[HSE] Mo₃CrZrHf (R3m): E_f = 0.09 eV per atom
[r²SCAN] Te2SeSO8 (Cm): E_f = -0.98 eV per atom
[r2SCAN+D3(BJ)] MoNb₃O₆ (R3): E_f = -2.25 eV per atom
[rMS-RPBEl] Hg₄SSeTe₂ (R3m) (remark: doubtful: it includes the strain energy of another functional's geometry): E_f = -0.14 eV per atom
[GGA-PBEsol] Sr2SbAsO6 (C2/m): E_f = -2.10 eV per atom
[SevenNet-0 (machine-learned potential)] Zn₄Sr₃Si₂ (C2/m): E_f = -0.38 eV per atom
[r²SCAN] In₂Ba₅ (Ibam): E_f = -0.39 eV per atom
[HSE] Pt2IrGe (Fmmm): E_f = -0.32 eV per atom
[r²SCAN] In₂AsSb (R3m): E_f = -0.29 eV per atom
[r²SCAN] ZnCu₂NiSc₄ (R-3m): E_f = -0.35 eV per atom
[r²SCAN] cubic NbBaO₃: E_f = -3.17 eV per atom
[r²SCAN] Sn₃Cu₄Ca₂Ge (P-4m2): E_f = -0.30 eV per atom
[LDA] AuFe (Pm-3m) (remark: not the ground state; doubtful: it includes the strain energy of another functional's geometry): E_f = 0.36 eV per atom
[HSE06+D3] Tb₂Se₃ (terbium(III) selenide) (Pnma): E_f = -2.24 eV per atom
[r²SCAN] Mg2SnSiP4 (I-4): E_f = -0.47 eV per atom
[r²SCAN] InZn₈Pd₄ (Pmm2): E_f = -0.34 eV per atom